{"compound": "orthorhombic Ta2NbW3Mo6 intermetallic", "space_group": "Immm", "system": "(001) slab, top layer TaWMo2, then NbWMo2", "method": "r2SCAN", "γ_surf [J m⁻²]": 3.15}
{"compound": "orthorhombic Sr3CaSb2S", "space_group": "Immm", "method": "r2SCAN+rVV10", "bulk modulus K [GPa]": 40}
{"compound": "Ni (111) coating on NaCl (001)", "method": "r2SCAN+rVV10 with HSE06 band edges", "φBn [eV]": 2.73}
{"compound": "orthorhombic calcium copper oxide Ca2Cu3O5", "space_group": "Cmmm", "method": "r2SCAN", "elastic compliance constant s11 at T = 0 K [1/TPa]": 4.12, "elastic compliance constant s22 at T = 0 K [1/TPa]": 4.18, "elastic compliance constant s33 at T = 0 K [1/TPa]": 6.61, "elastic compliance constant s12 at T = 0 K [1/TPa]": -2.10, "elastic compliance constant s13 at T = 0 K [1/TPa]": -0.20, "elastic compliance constant s23 at T = 0 K [1/TPa]": -0.53}